hexagonal Fe6Si2B (P-62m, No. 189); r²SCAN; unit cell volume 96.21 Å³; number of atoms in the cell 9
monoclinic Sc4PAsSb2 (P2/m, No. 10); BEEF-vdW; unit cell volume 180.6 Å³; number of atoms in the cell 8; volume per atom 22.58 Å³
Zr3TiBi4 (P3m1); rSCAN; unit cell volume (8 atoms) 208.0 Å³
orthorhombic LuIn2Ga2N5 (Imm2, No. 44); r²SCAN; unit cell volume (20 atoms) 279.9 Å³; volume per atom 13.99 Å³
orthorhombic RuV2WO10 (Pmn2_1, No. 31); r²SCAN; unit cell volume 432.2 Å³; number of atoms in the cell 28
tetragonal Li4MgZnCd2As4 (I-42m, No. 121); GGA-PBEsol; unit cell volume 460.7 Å³; number of formula units Z 2
Ga2PSb (R3m); PET-MAD-S 1.6 (machine-learned potential); unit cell volume (hexagonal axes) 293.3 Å³; number of formula units Z 3
tetragonal Ba2Pd4PSi3 (P4mm, No. 99); GGA-PBE; unit cell volume 201.7 Å³; number of formula units Z 1; volume per atom 20.17 Å³
cubic Ni2GaAl (Fm-3m, No. 225); rSCAN; unit cell volume 189.1 Å³; number of formula units Z 4
rhombohedral BaTiO3; vdW-DF3-opt2; unit cell volume (hexagonal axes, 15 atoms) 195.3 Å³; volume per atom 13.02 Å³
tetragonal ZrWO4 (I4_1/amd, No. 141); r²SCAN; unit cell volume 252.2 Å³; number of formula units Z 4
monoclinic NiNb2O6 (C2/c, No. 15); r2SCAN+U; unit cell volume (36 atoms) 527.8 Å³; volume per atom 14.66 Å³